DFT results

compound; symmetry; case; theory; remark; result; experiment
tetragonal La₂TiPd₄Sb₃; P4̄m2; -; r2SCAN meta-GGA; -; computed band-gap energy 0.00 eV; -
Sr2NiV11O22; Pm; -; r2SCAN+U; -; "absolute difference between majority- and minority-spin VBM energies 0.06 eV; spin splitting between the conduction band edges 0.65 eV"; -
MgHgZn2S4; I-42m; -; r2SCAN meta-GGA; -; effective longitudinal optical phonon frequency 33 meV; -
rock-salt InAs; Fm3̄m; -; DFT-LDA; -; N(E) within ~0.4 eV of EF 0.530 states/eV per atom; -
tetragonal Sr₂Cu₄SnSb₃; P4̄m2; -; r2SCAN meta-GGA; -; "mean Bader atomic volume of strontium 19.4 Å^3; mean Bader atomic volume of copper 16.9 Å^3; mean Bader atomic volume of tin 26.1 Å^3; mean Bader atomic volume of antimony 30.0 Å^3"; -
trigonal CdCo₂F₆; P3̄1m; -; r2SCAN+U; -; "mean Bader atomic volume of cadmium 14.5 Å^3; mean Bader atomic volume of cobalt 9.2 Å^3; mean Bader atomic volume of fluorine 13.7 Å^3"; -
monoclinic TiNbO₄; P2₁/c; -; r2SCAN+U; -; "C44 138 GPa; C55 81.2 GPa; C66 181 GPa; C15 10.9 GPa; C25 -27.3 GPa; C35 -6.2 GPa"; -
orthorhombic PdPS; Pbcn; evaluated at temperature T = 300 K; r2SCAN+rVV10; -; "κph ∥ a 3.6 W m⁻¹ K⁻¹; lattice thermal conductivity along the b axis 28 W m⁻¹ K⁻¹; lattice thermal conductivity κl in the c direction 35 W m⁻¹ K⁻¹"; -
monoclinic SrGaF₅; C2/c; holes; r2SCAN+SOC; The holes are so heavy that they may hop rather than move in bands, which the calculation assumes; "Seebeck coefficient at 900 K and a carrier concentration of 1e+18 cm⁻³ 906 μV/K; Seebeck coefficient at 900 K and a carrier concentration of 1e+19 cm⁻³ 708 μV/K; Seebeck coefficient at 900 K and a carrier concentration of 1e+20 cm⁻³ 510 μV/K; Seebeck coefficient at 900 K and a carrier concentration of 1e+21 cm⁻³ 311 μV/K"; -
tetragonal ZrNbAg₂Ge₄; P4mm; -; r2SCAN meta-GGA; -; "reflectance at a wavelength of 450 nm 54 %; reflectance at a wavelength of 550 nm 59 %; reflectance at a wavelength of 633 nm 59 %; reflectance at a wavelength of 650 nm 60 %"; -
rhombohedral Rb₃Sc₃NpS₈; R3̄m; -; r2SCAN+rVV10; -; energy separation to the next valence band of the same spin 0.22 eV; -
VP4O12; C2/m; -; r2SCAN+U; -; θCW -2.3 K; -
rock-salt LaS; Fm-3m; -; PET-OMat-S (machine-learned potential); -; "longitudinal wave velocity of the polycrystalline aggregate 4.614 km/s; vt (polycrystal) 2.354 km/s; elastic-constant Debye temperature TD 267.1 K"; Debye temperature = 276 K (NaCl type, calorimetric, from specific heat at helium temperatures)
Pu2BrCl3; C2/m; -; r2SCAN+U; -; "computed smallest direct gap 0.45 eV; computed band gap with SOC 0.08 eV"; -
monoclinic Ac₂MgHfO₆; P2₁/c; -; r2SCAN meta-GGA; -; "E_above_hull 0.0 meV atom⁻¹; cohesion energy 6.84 eV/atom; density 9.12 g/cm³; ΔEf with SOC -3.622 eV/atom"; -
zircon-type LuVO4; I41/amd; -; SCAN; -; computed smallest direct gap 3.32 eV; band gap = 3.8 eV (single crystal)